Computed values

LDA run on Ga4SbAs3 (P-43m) finished: conventional cell volume = 188.5 Å³, number of formula units Z = 1
PBE run on CuTe3Zn2 (Cmc21) finished: cell volume = 674.4 Å³, number of atoms in the cell = 24